DFT-HSE06 gives BeZn₇In₈P₈S₈ [P1, No. 1] a volume of 22.7 Å³ per atom.
r2SCAN+rVV10 shifted to the HSE06 gap predicts that Cs₄KNaSb₂ [P-6m2, No. 187] has a calculated onset above band gap of 0.45 eV, an onset of direct absorption at 10 per μm of 1.70 eV, a direct absorption at 589 nm of 26 per μm and an efficiency of an ideal solar cell 0.5 μm thick by direct absorption of 18.7 %.
r2SCAN+U predicts that K3CrBrF6 [Pbam] has a nearest neighbours (Cr–F) of 1.82 Å, a nearest neighbours (K–F) of 2.82 Å and a nearest neighbours (K–Br) of 3.03 Å.
DFT-r2SCAN predicts that SrCu2Ag [R3m] has a plasma frequency of 5.18 eV, a rms Fermi velocity of 8.02 ×10⁵ m/s, a resistivity times mean free path of 15.9 ×10⁻¹⁶ Ω m², a lowest plasma frequency of 2.86 eV, a highest plasma frequency of 6.01 eV and a resistivity times mean free path along best axis of 12.3 ×10⁻¹⁶ Ω m².
TM gives a Se substitutional on O (Se_O) (2-fold site) in CuSO₃ [C2/m, No. 12] (substituted fraction x = 1/18) a net spin moment of the cell of 0.001 μB and a largest spin moment on one atom of 0.559 μB.
r2SCAN+U predicts that MoO(PO4) [Cc] has a bulk over shear modulus of 1.43, a longitudinal sound speed of 5.63 km/s, a transverse sound speed of 3.39 km/s, a mean sound speed of 3.75 km/s, a Debye temperature of 482 K and a minimum lattice thermal conductivity of 1.3 W/(m K).
r2SCAN+U+rVV10 gives Cs₂CuCdBr₆ [I4/mmm, No. 139] a net magnetic moment of 0.00 μB per atom.
DFT-r2SCAN gives CsBiGeS₄ [P2₁/c, No. 14] a formation energy of -0.78 eV per atom.
r2SCAN+D3(BJ) gives WV₂S₂Se₄ [P3m1, No. 156] a largest spin moment on one atom of 1.088 μB.
DFT-r2SCAN predicts that FrGa₃ [I-4m2, No. 119] has a hole mass (in the ab plane) of 0.19 m_e and a hole mass (along c) of 0.77 m_e.
MS1 predicts that WAl [Fd-3m, No. 227] has a density of states within about 0.4 eV of the Fermi level of 0.336 states/eV per atom, a Drude plasma energy (mean over directions) of 3.198 eV, a resistivity times mean free path, ρλ (mean over directions) of 26.24 10⁻¹⁶ Ω m² and an energy relative to the P4/nmm structure of 62.76 meV/atom.
r2SCAN+rVV10 gives Tb2Te2Se [Pnma] a formation energy of -1.79 eV per atom.
DFT-r2SCAN predicts that W₃Pb [P4/nmm, No. 129] has a volume of 19.4 Å³ per atom.
DFT-r2SCAN predicts that MnAuAl [P6₃/mmc, No. 194] has a states at the Fermi level per eV per atom of its element (Mn 3d) of 0.35, a states at the Fermi level per eV per atom of its element (Au 5d) of 0.060 and a states at the Fermi level per eV per atom of its element (Al 3p) of 0.22.
r2SCAN+rVV10 predicts that B₈P₄Br₆ [P-1, No. 2] has a distance to the next valence band of 0.25 eV.
DFT-PBEsol gives Ca4CdSn2 [R-3m] (at 2 GPa) a density of states within about 0.2 eV of the Fermi level of 0.244 states/eV per atom.
DFT-r2SCAN gives Zr₃Ni₄Sb₄ [I-42m, No. 121] a mean Bader basin volume (Zr) of 14.5 Å³, a mean Bader basin volume (Ni) of 16.3 Å³ and a mean Bader basin volume (Sb) of 28.1 Å³.
r2SCAN shifted to the HSE06 gap predicts that Na₅GdMo₄O₁₆ [I4₁/a, No. 88] has an onset of direct absorption at 1 per μm of 5.51 eV, a calculated onset above band gap of 0.10 eV, an onset of direct absorption at 10 per μm of 5.61 eV, a direct absorption at 589 nm of 0.00 per μm and an efficiency of an ideal solar cell 0.5 μm thick by direct absorption of 0.0 %.
r2SCAN+rVV10 with HSE06 band edges gives I4/mcm Ni2B(110) on C2/c LuNbO4(010) (remark: this method failed a lab check: a barrier's change between two metals on one substrate) an electron barrier of 0.790 eV and a hole barrier of 4.41 eV.
DFT-r2SCAN gives CaScPt2Ga2 [P-3m1] a bulk modulus of 88 GPa.
r2SCAN+rVV10 predicts that C₂₈H₂₈CoN₂O₁₂ [P-1, No. 2] has a formation energy of -0.41 eV per atom.
DFT-r2SCAN gives ScInO₃ [R-3, No. 148] a rms displacement along one axis at 0 K (Sc) of 0.040 Å, a rms displacement along one axis at 0 K (In) of 0.032 Å and a rms displacement along one axis at 0 K (O) of 0.054 Å.
DFT-r2SCAN predicts that Li6CaCeO6 [P-31c] has a nearest neighbours (Li–O) of 1.94 Å, a nearest neighbours (Ce–O) of 2.27 Å and a nearest neighbours (Ca–O) of 2.36 Å.
r2SCAN+rVV10 gives Rb₂NaAmBr₆ [Fm-3m, No. 225] a mean electron effective mass of 4.40 electron masses.
DFT-r2SCAN predicts that Fe₄ZnGaC₂ [P-6m2, No. 187] has a net magnetic moment of 0.00 μB per atom.
DFT-r2SCAN gives La9In4 [I4/m] a field gradient Vzz (In) of 3.32 ×10²¹ V/m², a field gradient's asymmetry (In) of 0.29, a quadrupole coupling size (In) of 62.1 MHz and a highest NQR line (In) of 10.3 MHz.
DFT-r2SCAN predicts that TaZn₂Al [P4/mmm, No. 123] has a volume of 14.9 Å³ per atom.
r2SCAN shifted to the HSE06 gap gives K₃Na₃N₂O₈ [Pbcn, No. 60] an onset of direct absorption at 1 per μm of 7.44 eV, a calculated onset above band gap of 1.20 eV, an onset of direct absorption at 10 per μm of 7.86 eV, a direct absorption at 589 nm of 0.00 per μm and an efficiency of an ideal solar cell 0.5 μm thick by direct absorption of 0.0 %.
DD-r2SCANH with spin-orbit coupling predicts that LiSrAl3N4 [P-1] (on the r2SCAN structure) has a calculated band gap of 4.94 eV. In the lab, it shows a band gap of 4.7 eV.
r2SCAN+DMFT at 600 K with a fixed double counting gives YFeRu [Imma, No. 74] (double counting: fixed, bands: r2scan, kelvin: 600) a magnetic ions' share of the states at the poorer edge of the gap by DMFT, taken as 0 if there is no gap or a wide band sets it of 0.00 %.
DFT-HSE06 predicts that RbNaSe [P4/nmm, No. 129] has a calculated least direct gap of 3.04 eV, a calculated band gap with spin-orbit coupling of 2.84 eV and a calculated least direct gap with spin-orbit coupling of 2.91 eV.
DFT-r2SCAN predicts that CuIrS₄ [P2₁/c, No. 14] has a shear modulus of 67.2 GPa, a Young's modulus of 170 GPa, a Poisson ratio of 0.27, a density of 6.75 g/cm³, a hydrostatic bulk modulus of 121 GPa and a universal anisotropy index of 0.33.